Formula; Symmetry; Method; Sommerfeld coefficient γ in r2SCAN [mJ/(mol K²)]
Tb6In2C; Fm-3m, cubic; r2SCAN with the coupling to phonons; 34.91
YCoGa3Ge; I4mm, tetragonal; r2SCAN with the coupling to phonons; 4.86